Q: What does r2SCAN shifted to the HSE06 gap give for LiBa2CuP2 [P-6m2]?
A: The calculated blueshift of the absorption onset from the bandgap is 0.67 eV, the energy at which direct absorption first reaches 10 per micrometre is 2.02 eV, the coefficient of direct absorption for 589 nm light is 14 per μm and the ideal PCE at 0.5 μm absorber thickness (direct transitions only) is 15.4 %.